DFT results

Q: What does r²SCAN give for Rb2UWSb2O12 [C2/m, No. 12]?
A: The volume is 16 Å³/atom.